Simulation summary

Ba3Mn2O8 (R-3m)
functional: spin-polarised G0W0@HSE06
onset of empty d states above EC in HSE06-based G0W0: 0.00 eV

Cr(BF4)F (C2/c)
functional: spin-polarised G0W0@HSE06
onset of empty d states above EC in HSE06-based G0W0: 0.00 eV